First-principles data

GGA-PBEsol gives tetragonal Al₂BiLaO₆ (I4̄2m) a cell volume V of 214.7 Å³ and a number of formula units Z of 2.